First-principles data

[SevenNet-0 (machine-learned potential)] CsGaCl3 in Pm-3m, cubic, initialized in the P1 phase: Voigt-Reuss-Hill Poisson ratio ν_VRH = 0.283, aggregate compressional wave velocity V_P = 3.544 km/s, transverse acoustic velocity v_T in polycrystalline form = 1.950 km/s, Debye temperature derived from elastic moduli = 212.0 K